Simulation summary

According to r2SCAN, FePd2Pt in P4/mmm, #123 has a 3d-projected local density of states at the Fermi level per eV per iron atom of 0.79, a 4d-projected local density of states at the Fermi level per eV per palladium atom of 0.36 and a 5d-projected local density of states at the Fermi level per eV per platinum atom of 0.71. At the r2SCAN level, Ca6IrPt in P-31c shows a 3d-projected local density of states at the Fermi level per eV per calcium atom of 0.36, a 5d-projected local density of states at the Fermi level per eV per iridium atom of 0.12 and a 5d-projected local density of states at the Fermi level per eV per platinum atom of 0.053. According to r2SCAN, PtAg3Au4 in I4/mmm has a 5d-projected local density of states at the Fermi level per eV per platinum atom of 0.37, a 4d-projected local density of states at the Fermi level per eV per silver atom of 0.048 and a 5d-projected local density of states at the Fermi level per eV per gold atom of 0.091. According to r2SCAN, TiVW14 in Cmmm, #65 has a 3d-projected local density of states at the Fermi level per eV per titanium atom of 0.36, a 3d-projected local density of states at the Fermi level per eV per vanadium atom of 0.41 and a 5d-projected local density of states at the Fermi level per eV per tungsten atom of 0.26. According to r2SCAN, BaNiGe3 in I4mm, #107 has a 5d-projected local density of states at the Fermi level per eV per barium atom of 0.18, a 3d-projected local density of states at the Fermi level per eV per nickel atom of 0.45, a 4s-projected local density of states at the Fermi level per eV per germanium atom of 0.042 and a 4p-projected local density of states at the Fermi level per eV per germanium atom of 0.30. At the r2SCAN level, La3YAl8 in R3m, #160 shows a 5d-projected local density of states at the Fermi level per eV per lanthanum atom of 0.90, a 4f-projected local density of states at the Fermi level per eV per lanthanum atom of 0.11, a 4d-projected local density of states at the Fermi level per eV per yttrium atom of 0.95 and a 3p-projected local density of states at the Fermi level per eV per aluminum atom of 0.42. At the r2SCAN level, InGa4Al in C2/m, #12 shows a 5s-projected local density of states at the Fermi level per eV per indium atom of 0.12, a 5p-projected local density of states at the Fermi level per eV per indium atom of 0.23, a 4s-projected local density of states at the Fermi level per eV per gallium atom of 0.077, a 4p-projected local density of states at the Fermi level per eV per gallium atom of 0.30 and a 3p-projected local density of states at the Fermi level per eV per aluminum atom of 0.22. According to r2SCAN, La3Pt4Zn2 in C2/m has a 5d-projected local density of states at the Fermi level per eV per lanthanum atom of 0.84, a 4f-projected local density of states at the Fermi level per eV per lanthanum atom of 0.090, a 5d-projected local density of states at the Fermi level per eV per platinum atom of 0.16 and a 3d-projected local density of states at the Fermi level per eV per zinc atom of 0.008. At the r2SCAN level, Pt3Bi2Sb2 in P21/c, #14 shows a 5d-projected local density of states at the Fermi level per eV per platinum atom of 0.26, a 6s-projected local density of states at the Fermi level per eV per bismuth atom of 0.046, a 6p-projected local density of states at the Fermi level per eV per bismuth atom of 0.37, a 5s-projected local density of states at the Fermi level per eV per antimony atom of 0.067 and a 5p-projected local density of states at the Fermi level per eV per antimony atom of 0.44. At the r2SCAN level, A15 Cr3Ir shows a 3d-projected local density of states at the Fermi level per eV per chromium atom of 0.92 and a 5d-projected local density of states at the Fermi level per eV per iridium atom of 0.65. According to r2SCAN, MgAuZn in Cmcm, #63 has a 5d-projected local density of states at the Fermi level per eV per gold atom of 0.039 and a 3d-projected local density of states at the Fermi level per eV per zinc atom of 0.006. According to r2SCAN, Sc3AlO in Cmcm, #63 has a 3d-projected local density of states at the Fermi level per eV per scandium atom of 0.88, a 3p-projected local density of states at the Fermi level per eV per aluminum atom of 0.22 and a 2p-projected local density of states at the Fermi level per eV per oxygen atom of 0.022. According to r2SCAN, RhAu5 in Cm, #8 has a 4d-projected local density of states at the Fermi level per eV per rhodium atom of 1.35 and a 5d-projected local density of states at the Fermi level per eV per gold atom of 0.10. At the r2SCAN level, Ti5Ni4Ir in P4/mmm, #123 shows a 3d-projected local density of states at the Fermi level per eV per titanium atom of 0.88, a 3d-projected local density of states at the Fermi level per eV per nickel atom of 0.51 and a 5d-projected local density of states at the Fermi level per eV per iridium atom of 0.20. At the r2SCAN level, Ti3CoZn in P21/m, #11 shows a 3d-projected local density of states at the Fermi level per eV per titanium atom of 0.75, a 3d-projected local density of states at the Fermi level per eV per cobalt atom of 0.32 and a 3d-projected local density of states at the Fermi level per eV per zinc atom of 0.010. According to r2SCAN, CoNiPd in C2/m, #12 has a 3d-projected local density of states at the Fermi level per eV per cobalt atom of 0.99, a 3d-projected local density of states at the Fermi level per eV per nickel atom of 0.71 and a 4d-projected local density of states at the Fermi level per eV per palladium atom of 0.31. According to r2SCAN, Y2PdAuGa4 in Amm2, #38 has a 4d-projected local density of states at the Fermi level per eV per yttrium atom of 0.47, a 4d-projected local density of states at the Fermi level per eV per palladium atom of 0.12, a 5d-projected local density of states at the Fermi level per eV per gold atom of 0.064, a 4s-projected local density of states at the Fermi level per eV per gallium atom of 0.021 and a 4p-projected local density of states at the Fermi level per eV per gallium atom of 0.16. At the r2SCAN level, Ni2Cu13 in P-1, #2 shows a 3d-projected local density of states at the Fermi level per eV per nickel atom of 0.85 and a 3d-projected local density of states at the Fermi level per eV per copper atom of 0.11. At the r2SCAN level, Ti5S2 in C2/c, #15 shows a 3d-projected local density of states at the Fermi level per eV per titanium atom of 0.99 and a 3p-projected local density of states at the Fermi level per eV per sulfur atom of 0.042. According to r2SCAN, CaPtAs in P-6m2, #187 has a 3d-projected local density of states at the Fermi level per eV per calcium atom of 0.25, a 5d-projected local density of states at the Fermi level per eV per platinum atom of 0.50, a 4s-projected local density of states at the Fermi level per eV per arsenic atom of 0.028 and a 4p-projected local density of states at the Fermi level per eV per arsenic atom of 0.69. According to r2SCAN, ScCoSn in P-62m, #189 has a 3d-projected local density of states at the Fermi level per eV per scandium atom of 0.37, a 3d-projected local density of states at the Fermi level per eV per cobalt atom of 0.53, a 5s-projected local density of states at the Fermi level per eV per tin atom of 0.008 and a 5p-projected local density of states at the Fermi level per eV per tin atom of 0.18. According to r2SCAN+rVV10, RhRuTe6 in P-1, #2 has a 4d-projected local density of states at the Fermi level per eV per rhodium atom of 0.24, a 4d-projected local density of states at the Fermi level per eV per ruthenium atom of 0.63, a 5s-projected local density of states at the Fermi level per eV per tellurium atom of 0.025 and a 5p-projected local density of states at the Fermi level per eV per tellurium atom of 0.43. At the r2SCAN+rVV10 level, La2PS in P4/mmm, #123 shows a 5d-projected local density of states at the Fermi level per eV per lanthanum atom of 0.50, a 4f-projected local density of states at the Fermi level per eV per lanthanum atom of 0.094, a 3p-projected local density of states at the Fermi level per eV per phosphorus atom of 0.082 and a 3p-projected local density of states at the Fermi level per eV per sulfur atom of 0.043. At the r2SCAN level, Ti3NbAl2C2 in P3m1, #156 shows a 3d-projected local density of states at the Fermi level per eV per titanium atom of 0.54, a 4d-projected local density of states at the Fermi level per eV per niobium atom of 0.54, a 3p-projected local density of states at the Fermi level per eV per aluminum atom of 0.12 and a 2p-projected local density of states at the Fermi level per eV per carbon atom of 0.027. According to r2SCAN, A15 Mo3Pt in Pm-3n, #223 has a 4d-projected local density of states at the Fermi level per eV per molybdenum atom of 0.97 and a 5d-projected local density of states at the Fermi level per eV per platinum atom of 0.59. According to r2SCAN, Y2MnIr2 in Immm, #71 has a 4d-projected local density of states at the Fermi level per eV per yttrium atom of 0.65, a 3d-projected local density of states at the Fermi level per eV per manganese atom of 0.41 and a 5d-projected local density of states at the Fermi level per eV per iridium atom of 0.37. According to r2SCAN, ScPdZn in P-62m, #189 has a 3d-projected local density of states at the Fermi level per eV per scandium atom of 1.30, a 4d-projected local density of states at the Fermi level per eV per palladium atom of 0.15 and a 3d-projected local density of states at the Fermi level per eV per zinc atom of 0.010. At the r2SCAN level, HfPdZn4 in P6/mmm, #191 shows a 5d-projected local density of states at the Fermi level per eV per hafnium atom of 0.74, a 4d-projected local density of states at the Fermi level per eV per palladium atom of 0.19 and a 3d-projected local density of states at the Fermi level per eV per zinc atom of 0.008. At the r2SCAN level, UIr2Ge2 in P4/nmm, #129 shows a 6d-projected local density of states at the Fermi level per eV per uranium atom of 0.45, a 5f-projected local density of states at the Fermi level per eV per uranium atom of 1.55, a 5d-projected local density of states at the Fermi level per eV per iridium atom of 0.32, a 4s-projected local density of states at the Fermi level per eV per germanium atom of 0.035 and a 4p-projected local density of states at the Fermi level per eV per germanium atom of 0.21. At the r2SCAN level, Sc4NS3 in Cmmm, #65 shows a 3d-projected local density of states at the Fermi level per eV per scandium atom of 0.65, a 2p-projected local density of states at the Fermi level per eV per nitrogen atom of 0.042 and a 3p-projected local density of states at the Fermi level per eV per sulfur atom of 0.062. At the r2SCAN level, Sc2ZrCo9 in R-3m, #166 shows a 3d-projected local density of states at the Fermi level per eV per scandium atom of 0.48, a 4d-projected local density of states at the Fermi level per eV per zirconium atom of 0.84 and a 3d-projected local density of states at the Fermi level per eV per cobalt atom of 1.11. At the r2SCAN level, ordered Sr4.5Ca0.5Si3 in I4/m, #87 shows a 4d-projected local density of states at the Fermi level per eV per strontium atom of 0.16, a 3d-projected local density of states at the Fermi level per eV per calcium atom of 0.061 and a 3p-projected local density of states at the Fermi level per eV per silicon atom of 0.24.